Calculated properties

We ran r2SCAN meta-GGA on CaPt3Sn2 in P6/mmm and found that its average Ca Bader charge is 1.48 e, its average Pt Bader charge is -0.93 e and its average Sn Bader charge is 0.65 e. When electrons in TlCu3Se2 in C2/m is calculated with r²SCAN + spin-orbit coupling (remark: The undoped crystal's own electrons and holes change the coefficient by 10 μV/K or more up to 10¹⁸ per cm³ at 300 K, up to 10²⁰ at 600 K and up to 10²⁰ at 900 K, and the second set's often at heavier doping and lower temperature too. Those values hang on the gap, and on giving electrons and holes the same relaxation time. r2SCAN usually makes a gap too narrow. HSE06 gives these bands a gap of 0.62 eV), the thermopower at 600 K for a doping level of 1e+18 cm⁻³ is -91 uV/K, the thermopower at 600 K for a doping level of 1e+19 cm⁻³ is -146 uV/K, the thermopower at 600 K for a doping level of 1e+20 cm⁻³ is -192 uV/K and the thermopower at 600 K for a doping level of 1e+21 cm⁻³ is -72 uV/K. We ran DD-RSH-CAM on F on S's site in Bi2Se2S in Pnma (remark: further charges may be stable) and found that its E(+1/-1) - E_VBM is 1.44 eV and its E_CBM - E(+1/-1) is 0.03 eV. When CsHI6 in P-1 is calculated with r²SCAN+rVV10, the volume is 45 Å³/atom. When ThPuBr6 in R-3 is calculated with r²SCAN+U, the number of 4p electrons per bromine atom in filled states is 5.3 and the normalized first moment of the occupied Br 4p projected density of states about the VBM is -4.67 eV. When N vacancy in C16H12N2O8 in P-1 (site 2i at 0.23 0.19 0.63) is calculated with HSE06 hybrid DFT, the E(0/-1) - E_VBM is 3.16 eV and the E_CBM - E(0/-1) is 0.08 eV. When hexagonal ordered Mg2PtGe0.5Si0.5 in P-6m2 is calculated with r2SCAN meta-GGA, the ε_2^inter(3 eV) is 12 and the ε_2^inter(5 eV) is 8.4. We ran DFT-LDA on tetragonal Mg3Cd2ZnSe6 in P-4m2 and found that its directionally averaged hole effective mass (harmonic mean) is 0.349 m_0. We ran r²SCAN+rVV10 on Tl2CeMgSe4 in P2/m and found that its effective mass of electrons is 32.00 m_0. We ran r²SCAN with HSE06 band edges on Tb on La's site in La3ZnAlS7 in P63 (in the growth that favours it most) (remark: further charges may be stable) and found that its formation energy at the VBM for charge state +2 is 0.83 eV and its formation energy at the VBM for charge state 0 is 0.43 eV. When tetragonal RuAu2Al2 in I4/mmm is calculated with r2SCAN meta-GGA, the G-modulus is 70 GPa and the E-modulus is 185 GPa. When a (010) slab of monoclinic Y2ZnSn in P2_1/m (6.3 Å film) is calculated with PET-OMat-S (machine-learned potential), the surface energy γ is 1.0 J/m2. When monoclinic Cu2ZrTeSeS in C2/m is calculated with r2SCAN meta-GGA, the b-axis hole mass m_h,b is 0.20 m_0, the m_h* at 30° from [10−1] is 1.2 m_0 and the m_h* at 22° from [101] is 1.9 m_0. When Ba2CaReO6 in P-1 is calculated with r2SCAN meta-GGA, the pressure derivative of the band gap is -5.3 meV/GPa, the theoretical derivative of the band gap with respect to ln V is 0.66 eV, the theoretical V(∂E_g^dir/∂V) is 0.24 eV, the normalized volume derivative of the magnetic moment, (V/M)(dM/dV) is 0.63 and the inverse volume compressibility is 124 GPa. We ran r2SCAN meta-GGA on rhombohedral CaMg3Cu20CdZn15 in R3m and found that its bulk modulus K is 112 GPa. When Rb3Bi2ScSe6 in C2/m is calculated with r²SCAN+rVV10, the convex hull distance ΔE_hull is 3 meV per atom, the atomization energy per atom is 3.56 eV per atom, the ρ is 5.48 g/cm3 and the SOC-corrected formation energy is -1.178 eV per atom.